Simulation summary

[r2SCAN+rVV10] Tl3YbCl6 (P2_1/c, No. 14): magnetization M = 0.0 μ_B/atom
[r2SCAN+U] Ba10CuRu4O20 (I4/m, No. 87): magnetization M = 0.0 μ_B/atom
[HSE06] Mn3Co4Pb (I4/mmm, No. 139): magnetization M = 2.4 μ_B/atom
[r2SCAN] Cu4Zn3Si (R-3m, No. 166): magnetization M = 0.0 μ_B/atom
[r2SCAN] Ba3FeNb2O9 (P-3m1, No. 164): magnetization M = 0.3 μ_B/atom
[r2SCAN] EuNiGeSi (Cmcm): magnetization M = 0.0 μ_B/atom
[r2SCAN] Fe8Ge2Si9 (Cmmm, No. 65): magnetization M = 0.0 μ_B/atom
[r2SCAN+rVV10] Y5Bi3S (P6_3/mcm, No. 193): magnetization M = 0.0 μ_B/atom
[r2SCAN] Ta6MnGa2 (P-62m, No. 189): magnetization M = 0.0 μ_B/atom
[r2SCAN] ScCoP (P-62m, No. 189): magnetization M = 0.0 μ_B/atom
[r2SCAN] Mn2Ga2Se5, atomically thin sheet, 2L, θ = 180°, Se aligned over a deeper Se atom: magnetization M = 1.1 μ_B/atom
[r2SCAN+U+rVV10] Mo2NCl7 (P-1, No. 2): magnetization M = 0.2 μ_B/atom
[r2SCAN] Rb2Cr2O7 (rubidium dichromate) (C2/c, No. 15): magnetization M = 0.0 μ_B/atom
[r2SCAN] La3NiAl3Si2 (P-62m, No. 189): magnetization M = 0.0 μ_B/atom
[r2SCAN+U] Sr3MnTi2O9 (P-3m1): magnetization M = 0.0 μ_B/atom
[r2SCAN+rVV10] Mg2ZrN2 (P-3m1, No. 164): magnetization M = 0.0 μ_B/atom